Simulation summary

| Formula | Symmetry | Method | Remark | Result |
|---|---|---|---|---|
| CdMgTe2 | P-4m2 | HSEsol | - | unit-cell volume 134.5 Å³; number of formula units Z 1 |
| MgKAs | P4/nmm | r2SCAN+rVV10 | - | unit-cell volume 158.0 Å³; number of formula units Z 2 |
| Al2GaInP4 | P1 | LDA | - | unit-cell volume (16 atoms) 336.9 Å³ |
| KTi2NbO6 | C2/m | r2SCAN | - | unit-cell volume 516.6 Å³; number of formula units Z 4 |
| Cr3VSeS5 | P1 | HISS | not the ground state | unit-cell volume 181.8 Å³; number of formula units Z 1; volume per atom 18.18 Å³ |
| Co3HfB2 | P6/mmm | r2SCAN | - | unit-cell volume 60.16 Å³; number of formula units Z 1 |
| Pb2HgSn2Te5 | P4mm | LDA | - | unit-cell volume 298.5 Å³; number of atoms in the cell 10 |
| Mo2Ir5Pt | Amm2 | r2SCAN | - | unit-cell volume 232.2 Å³; number of formula units Z 2 |
| GdCd3 | P63/mmc | r2SCAN | - | unit-cell volume 189.2 Å³; number of formula units Z 2; volume per atom 23.65 Å³ |
| niggliite (SnPt) | - | r2SCAN | - | unit-cell volume 81.16 Å³; number of formula units Z 2; volume per atom 20.29 Å³ |
| PdNiCaP2 | I-4m2 | r2SCAN | - | unit-cell volume 154.4 Å³; number of atoms in the cell 10 |
| ordered Hf0.25Zr0.75O2 | I-42m | PET-MAD-S 1.6+D3(BJ) (machine-learned potential) | - | unit-cell volume (24 atoms) 267.6 Å³; volume per atom 11.15 Å³ |